{"formula": "Hf₂Ti₂SnS₁₀", "sg": "C2/m", "case": "two-dimensional crystal, 2-layer stack", "xc": "HSE12s", "conduction band minimum below the vacuum level [eV]": 5.51}
{"formula": "Ca₅Ga₂Sb₆(100) surface", "sg": "Pbam", "case": "top layer Ca (out of CaGa), then Ga (out of CaGa) and Sb, from the bulk band edges", "xc": "HSE06", "conduction band minimum below the vacuum level [eV]": 2.19}
{"formula": "Pb2NbO2(SeO3)2Cl", "sg": "P21", "case": "(100) surface, ending in O over Se, from the bulk band edges", "xc": "r2SCAN", "conduction band minimum below the vacuum level [eV]": 4.22}
{"formula": "MgHgZn2S4", "sg": "I-42m", "case": "(102) surface, ending in MgHgZn2S4 over MgHgZn2S4, from the bulk band edges", "xc": "HSE06", "conduction band minimum below the vacuum level [eV]": 4.01}
{"formula": "BaTiOF₄(110) surface", "sg": "Pbcm", "case": "top layer F, then Ba, from the bulk band edges", "xc": "r2SCAN", "conduction band minimum below the vacuum level [eV]": 3.25}
{"formula": "M'-LuTaO₄(111̄) surface", "sg": "P2/c", "case": "top layer O, then O, O and TaO, from the bulk band edges", "xc": "r2SCAN", "conduction band minimum below the vacuum level [eV]": 3.08}
{"formula": "K2Na(NH2)3", "sg": "P42/m", "case": "(001) surface, ending in half a plane of K over 2 H, from the bulk band edges", "xc": "HSE06", "conduction band minimum below the vacuum level [eV]": 1.11}
{"formula": "β-VO(SO₄)", "sg": "Pnma", "case": "(101) surface, top layer O, then V, from the bulk band edges", "xc": "HSE06", "conduction band minimum below the vacuum level [eV]": 5.61}
{"formula": "Ag₂CdSiTe₄(112) surface", "sg": "I4̄2m", "case": "top layer Te, then Ag₂CdSi, from the bulk band edges", "xc": "r2SCAN+rVV10", "conduction band minimum below the vacuum level [eV]": 5.17}
{"formula": "Sc2S3", "sg": "Fddd", "case": "(010) surface, ending in Sc2S3 over Sc2S3, from the bulk band edges", "xc": "HSE06", "conduction band minimum below the vacuum level [eV]": 4.15}
{"formula": "CdHgTe₂", "case": "(001)-oriented slab, roughly 12 angstroms thick, using the ordered phase's crystallographic axes, outermost tellurium atoms replaced by selenium", "xc": "HSE12s", "conduction band minimum below the vacuum level [eV]": 3.94}
{"formula": "SrSeO₃(100) surface", "sg": "P2₁/m", "case": "16.9-Å-thick slab", "xc": "LDA", "conduction band minimum below the vacuum level [eV]": 1.65}
{"formula": "PtSe₂", "sg": "R3̄m", "case": "two-dimensional crystal, 1-layer", "xc": "optB88-vdW", "conduction band minimum below the vacuum level [eV]": 4.45}
{"formula": "Na₂O₂(112̄0) surface", "sg": "P6̄2m", "case": "top layer 2 Na, then Na and 6 O, from the bulk band edges", "xc": "r2SCAN", "conduction band minimum below the vacuum level [eV]": 0.16}
{"formula": "SrY2O4", "sg": "Pnma", "case": "(001) surface, ending in O over O and Sr, from the bulk band edges", "xc": "HSE06", "conduction band minimum below the vacuum level [eV]": 1.00}
{"formula": "columbite CaNb₂O₆(010) surface", "case": "top layer 2 O, then 2 O and 2 O, from the bulk band edges", "xc": "r2SCAN", "conduction band minimum below the vacuum level [eV]": 3.67}
{"formula": "NaHSeO₄(001) surface", "sg": "P2₁/c", "case": "top layer Na, then O, from the bulk band edges", "xc": "r2SCAN", "conduction band minimum below the vacuum level [eV]": 2.52}
{"formula": "ScCuOS", "sg": "P4/nmm", "case": "(100) surface, 7.2 Å film", "xc": "PBEsol", "remark": "doubtful: the cells may differ in a second way, such as a distortion that only some of them made, so their differences needn't come from the stated change", "conduction band minimum below the vacuum level [eV]": 2.53}
{"formula": "Rb₂SnTe₅(100) surface", "sg": "I4/mcm", "case": "top layer 2 Te, then Rb₂SnTe, from the bulk band edges", "xc": "r2SCAN+rVV10", "conduction band minimum below the vacuum level [eV]": 4.19}
{"formula": "Sr₂ZnSbN(100) surface", "sg": "P2₁/m", "case": "top layer N, then 2 Sr, from the bulk band edges", "xc": "HSE06", "conduction band minimum below the vacuum level [eV]": 1.35}
{"formula": "α-YSF(001) surface", "case": "top layer S, then Y, from the bulk band edges", "xc": "r2SCAN", "conduction band minimum below the vacuum level [eV]": 5.13}
{"formula": "Sc₃SbO₇(110) surface", "sg": "C222₁", "case": "top layer a half-occupied layer of O, then 2 O, O, Sc₂Sb₂, O, 2 O, 2 O and O, from the bulk band edges", "xc": "r2SCAN", "conduction band minimum below the vacuum level [eV]": 3.02}
{"formula": "Al₂Ge₂O₇(001) surface", "sg": "C2/c", "case": "top layer Al, then 2 O, from the bulk band edges", "xc": "r2SCAN", "conduction band minimum below the vacuum level [eV]": 2.71}
{"formula": "MgYAlGe₂(112̄0) surface", "sg": "P3m1", "case": "8.5-Å-thick slab", "xc": "HSE06", "conduction band minimum below the vacuum level [eV]": 3.52}